Computed values

r²SCAN+U+rVV10 predicts that I2 Ni1 Te1 (P2₁/m) has a cell volume V of 263.4 Å³, a number of atoms in the cell of 8 and a volume per atom of 32.92 Å³.

r²SCAN+U gives cadmium manganese oxide (Cd₃Mn₂O₅) (C2/m) a cell volume V of 245.2 Å³ and a number of formula units Z of 2.

PBE+D3 gives indium gallium aluminum selenide (In₂GaAlSe₆) (P6̄m2) a cell volume V of 250.9 Å³, a number of formula units Z of 1 and a volume per atom of 25.09 Å³.

PET-OMat-S (machine-learned potential) predicts that Au3InSb (P2/m) has a cell volume V of 230.3 Å³, a number of formula units Z of 2 and a volume per atom of 23.03 Å³.